Within r²SCAN+rVV10, Ag₅Br₄F₂ [C2/m] is found to have an optical absorption per unit volume of a small spherical particle in water between 400 and 700 nm of 3.5 μm²/μm³ and an optical absorption per unit volume of a small spherical particle in water between 700 and 1350 nm of 12 μm²/μm³.
Agᵢ in epsilon-Ag₂V₄O₁₁ (atomic chemical potentials pinned by the products of host decomposition) was studied in r²SCAN with HSE06 band edges, where its ΔEf(q = +1) with the Fermi energy at the VBM equals -0.73 eV and its ΔEf(q = 0) with the Fermi energy at the VBM equals 1.14 eV.
Ba₂PtCuZn₆ [R3̄m] was studied in DFT-r2SCAN, where its unscreened plasma energy of the conduction electrons equals 3.00 eV, its smallest principal Drude plasma energy ħω_p equals 2.87 eV, its first (lowest) plasmon energy equals 10.74 eV, its quasi-static Q_LSPR (−ε1/ε2) at 633 nm equals 0.42, its αs (opaque sample) equals 39 % and its daylight transmittance of a 10 nm film equals 35 %.
La₂Ag₄Ga₃Al [P4̄m2] was studied in DFT-r2SCAN, where its Drude plasma energy ħΩ_p equals 4.88 eV, its vF,rms equals 5.74 ×10⁵ m/s, its resistivity–mean free path product (ρλ) equals 13.0 ×10⁻¹⁶ Ω m², its ωp,min equals 4.44 eV, its plasma frequency along the direction where it is highest equals 5.08 eV and its ρλ product along the best axis equals 11.6 ×10⁻¹⁶ Ω m².
Within r²SCAN with HSE06 band edges, N(O) in Y₂ZnO₄ [C2/m] (4i site, fractional coordinates 0.25, 0, 0.37, growth regime where this defect forms most readily) is found to have a ΔEf(q = 0) with the Fermi energy at the VBM of 2.75 eV and a ΔEf(q = -1) with the Fermi energy at the VBM of 4.48 eV.
Ge(B) in triclinic SmBO₃ (2i site, fractional coordinates 0.02, 0.79, 0.24, growth regime where this defect forms most readily) was studied in r²SCAN with HSE06 band edges (remark: further charges may be stable), where its ΔEf(q = +1) with the Fermi energy at the VBM equals -1.90 eV, its ΔEf(q = 0) with the Fermi energy at the VBM equals 1.73 eV and its ΔEf(q = -1) with the Fermi energy at the VBM equals 4.69 eV.
Within DFT-r2SCAN, RbPdCr2O8 [P-3] is found to have an electric field gradient (EFG) Vzz at rubidium nuclei of 2.10 ×10²¹ V/m², a (Vxx − Vyy)/Vzz at the Rb site of 0.20, an unsigned quadrupole coupling constant (QCC) of Rb of 6.78 MHz, a position of the highest-frequency peak in the rubidium NQR spectrum of 3.41 MHz, an electric field gradient (EFG) Vzz at chromium nuclei of 0.94 ×10²¹ V/m² and a (Vxx − Vyy)/Vzz at the Cr site of 0.26.
MgYCu₂Si₂ [P3̄m1] was studied in PET-OMat-S (machine-learned potential), where its softest optical mode frequency at q = 0 (negative if unstable) equals 90.97 cm-1.
Within r²SCAN shifted to the HSE06 gap, BaNd₂In₂O₇ [P4₂/mnm] is found to have a long-wavelength limit of the optical refractive index n∞ of 2.01, an electronic dielectric constant of 4.03, a real part of the complex refractive index at 589 nm of 2.05, an optical anisotropy Δn in the long-wavelength limit of 0.015, a refractive-index anisotropy at 589 nm of 0.016 and an Abbe number of 34.
Ti₄W₂Al₃C₃ [C2/c] was studied in DFT-r2SCAN, where its elastic stiffness constant C44 equals 144 GPa, its elastic stiffness constant C55 equals 144 GPa, its elastic stiffness constant C66 equals 125 GPa, its elastic stiffness constant C15 equals -0.8 GPa, its elastic stiffness constant C25 equals -0.1 GPa and its elastic stiffness constant C35 equals 1.0 GPa.
CaScGe2 [Amm2] was studied in DFT-r2SCAN, where its shear modulus μ equals 48.3 GPa, its E equals 117 GPa, its Poisson's ratio equals 0.22, its mass per unit volume equals 4.43 g/cm^3, its bulk modulus of elasticity equals 68.7 GPa and its universal anisotropy index (5G_V/GR + KV/KR − 6) equals 0.32.
Within r²SCAN+U, LiCu2F5 [Cmcm] is found to have an energy above the convex hull of 46 meV per atom and a mass per unit volume of 3.98 g/cm^3.
Within DFT-r2SCAN, ScZr₂Sb₂ [P4/mbm] is found to have a reflectivity (450 nm) of 44 %, a reflectivity (550 nm) of 46 %, a reflectivity (633 nm) of 52 % and a reflectivity (650 nm) of 52 %.
Ag₂SiSe₃ [Cmc2₁] was studied in r²SCAN and r²SCAN+rVV10, where its static relative permittivity equals 10.5.
Within DFT-PBEsol, Ba₂MgF₆ [I4/mmm] (+1.5% (001) biaxial strain, out-of-plane dimension fixed) is found to have a softest optical mode frequency at q = 0 (negative if unstable) of 60.25 cm-1, an average ε∞ of 2.529, a directionally averaged long-wavelength refractive index of 1.590 and a double refraction (ne − no) of -0.015.
LiAlSe₂ [Pna2₁] was studied in DFT-r2SCAN, where its shear modulus μ equals 19.8 GPa, its E equals 50.9 GPa, its Poisson's ratio equals 0.29, its mass per unit volume equals 3.42 g/cm^3, its bulk modulus of elasticity equals 39.7 GPa and its universal anisotropy index (5G_V/GR + KV/KR − 6) equals 0.22.
IrCuSn₄ [I4₁/amd] was studied in DFT-r2SCAN, where its electric field gradient (EFG) Vzz at copper nuclei equals 0.11 ×10²¹ V/m², its (Vxx − Vyy)/Vzz at the Cu site equals 0.00, its unsigned quadrupole coupling constant (QCC) of Cu equals 0.570 MHz, its position of the highest-frequency peak in the copper NQR spectrum equals 0.285 MHz, its electric field gradient (EFG) Vzz at tin nuclei equals -6.89 ×10²¹ V/m² and its (Vxx − Vyy)/Vzz at the Sn site equals 0.82.
La₂IrPd [Amm2] was studied in DFT-r2SCAN, where its Im ε_inter at ħω = 0.5 eV equals 28, its Im ε_inter at ħω = 0.75 eV equals 16, its Im ε_inter at ħω = 1 eV equals 15, its Im ε_inter at ħω = 1.25 eV equals 22, its Im ε_inter at ħω = 1.5 eV equals 24 and its Im ε_inter at ħω = 2 eV equals 24.
Ba₂ZnSn [P2₁/m] was studied in DFT-r2SCAN, where its E_f equals -0.54 eV atom⁻¹.
Within DFT-r2SCAN, NiAu₂Sn₄ [R3̄m] is found to have a λ_dip (reflectance) of 650 nm and a reflectance at the dip of 66 %.
Within r²SCAN+rVV10, Li₂UI₆ [P3̄1c] is found to have an energy above the convex hull of 0.0 meV per atom, a cohesive energy per atom of 3.22 eV atom⁻¹, a mass per unit volume of 5.18 g/cm^3 and a ΔEf with SOC of -1.215 eV atom⁻¹.
CrC₄ [P4/mnc] was studied in vdW-DF-cx (remark: doubtful: it includes the strain energy of another functional's geometry), where its E_f equals 0.98 eV atom⁻¹.
Within r²SCAN+rVV10, Ho₂MgSe₄ spinel (300 K) is found to have a 50% thermal conductivity accumulation frequency of 29 cm-1 and a 90% thermal conductivity accumulation frequency of 74 cm-1.
Within DFT-r2SCAN, La₃Rh₂Al₄ [C2/m] (remark: metallic, and in good metals electrons carry most of the heat) is found to have a bulk/shear modulus ratio of 2.22, a longitudinal acoustic velocity of 4.42 km/s, a transverse sound velocity of 2.34 km/s, an average acoustic velocity of 2.62 km/s, a TD of 275 K and a lower limit of lattice thermal conductivity of 0.63 W m⁻¹ K⁻¹.